Crystal  Space group  Method  Result
AuCu2Pd5  I4/mmm, #139  r2SCAN meta-GGA  ε_2^inter(3 eV) 9.1; ε_2^inter(5 eV) 5.2
Pt8Fe2V  C2/m, #12  r2SCAN meta-GGA  volume 14.7 Å3/atom